Calculations on Co₂Na₃S₂Cl₃ in I4/mmm with r2SCAN+rVV10 yield a conventional cell volume of 387.0 Å³ and a number of formula units Z of 2.
Calculations on RbVF3 in R-3m with r2SCAN+U yield a conventional cell volume (hexagonal axes) of 708.8 Å³, a number of atoms in the cell of 45 and a volume per atom of 15.75 Å³.
With DFT-r2SCAN, we obtain for Ru₂MgAs₂ in I4/mmm a conventional cell volume (10 atoms) of 169.8 Å³.
Calculations on Sn₆Mn₆Zr in P6/mmm with DFT-r2SCAN yield a conventional cell volume (13 atoms) of 244.8 Å³.
With DFT-r2SCAN, we obtain for CoScSi₂ in Pnma a conventional cell volume of 221.1 Å³, a number of atoms in the cell of 16 and a volume per atom of 13.82 Å³.
With DFT-r2SCAN, we obtain for Sr4Ir3C5 in C2/m a conventional cell volume (Z = 2) of 458.9 Å³.
With DFT (LDA), we obtain for TlRbKI₃ in C2/c a conventional cell volume (24 atoms) of 994.5 Å³.
With DFT-PBEsol, we obtain for Zr3Pt4As4 in I-42m a conventional cell volume (Z = 2) of 449.4 Å³.
With MACE-MPA-0 (machine-learned potential), we obtain for Na₂H₄NiSe₂O₁₀ in P1̄ a conventional cell volume of 214.8 Å³, a number of atoms in the cell of 19 and a volume per atom of 11.31 Å³.
With PBE0, we obtain for chalcopyrite zinc tin diarsenide a conventional cell volume (Z = 4) of 406.7 Å³.
Calculations on Y3LuCo4 in Cm with PET-MAD-S 1.6 (machine-learned potential) yield a conventional cell volume (16 atoms) of 315.9 Å³.
With DFT (LDA), we obtain for Ge₂Sc₂SeTe₄ in Cm a conventional cell volume (Z = 2) of 476.4 Å³ and a volume per atom of 26.47 Å³.
With DFT-r2SCAN, we obtain for Mg₂Rb₂S₃ in C2/m a conventional cell volume of 387.8 Å³, a number of formula units Z of 2 and a volume per atom of 27.70 Å³.
With DFT-r2SCAN, we obtain for CsGaH4 in Pnma a conventional cell volume (Z = 4) of 463.0 Å³.
Calculations on Ni₃MgO₇ in P1̄ with DFT-r2SCAN yield a conventional cell volume (Z = 2) of 198.0 Å³.
With r2SCAN+rVV10, we obtain for Hf₂S (dihafnium sulfide) in P6₃/mmc a conventional cell volume (Z = 2) of 115.1 Å³.
With r2SCAN+rVV10, we obtain for Cr5O12 in Fmm2 a conventional cell volume (Z = 4) of 815.3 Å³ and a volume per atom of 11.99 Å³.
With DFT-PBEsol, we obtain for Al₂NbV₃N₂ in P3m1 a conventional cell volume of 96.11 Å³ and a number of atoms in the cell of 8.
With DFT-PBE, we obtain for Al₂GaMn₂Tb in Cmcm a conventional cell volume (Z = 4) of 415.9 Å³.
Calculations on NpBr3 in P63/m with HSE03 yield a conventional cell volume of 243.3 Å³ and a number of formula units Z of 2.
With DFT-PBE, we obtain for WGeSi₂O₈ in C2/m a conventional cell volume (24 atoms) of 230.1 Å³.
Calculations on PbFCl-type barium hydride bromide with DFT-r2SCAN yield a conventional cell volume (6 atoms) of 153.1 Å³.
With rev-vdW-DF2, we obtain for TaBiSr₂O₆ in Pmm2 a conventional cell volume of 168.4 Å³ and a number of formula units Z of 1.
With DFT-r2SCAN, we obtain for Ca3GeO in Imma a conventional cell volume (Z = 4) of 417.0 Å³ and a volume per atom of 20.85 Å³.
Calculations on Pt₂VSb₃ in R3̄ with r2SCAN+rVV10 yield a conventional cell volume (hexagonal axes) of 811.1 Å³ and a number of atoms in the cell of 36.
With DFT-PBEsol, we obtain for Zn₂Ag₂TeO₆ in C2/m a conventional cell volume (Z = 2) of 306.1 Å³ and a volume per atom of 13.91 Å³.
With HISS+SOC, we obtain for Mg2Hg4Se3S3 in P1 a conventional cell volume (Z = 1) of 310.5 Å³ and a volume per atom of 25.88 Å³.
Calculations on GaNiTi₄N₂ in P6̄m2 with BEEF-vdW yield a conventional cell volume of 100.9 Å³ and a number of atoms in the cell of 8.
Calculations on Cu₃N (cuprous nitride) in Pm3̄m with HSEsol yield a conventional cell volume (4 atoms) of 53.67 Å³.
With EAM (force field), we obtain for Ti2TaMo3 in P4mm a conventional cell volume of 98.86 Å³ and a number of formula units Z of 1.
Calculations on fluorite-type CuAl2 in Fm-3m with DFT-r2SCAN yield a conventional cell volume of 188.6 Å³, a number of formula units Z of 4 and a volume per atom of 15.72 Å³.
Calculations on Mg2Sb4SiBr8 in P3m1 with r2SCAN+rVV10 yield a conventional cell volume (Z = 2) of 965.4 Å³ and a volume per atom of 32.18 Å³.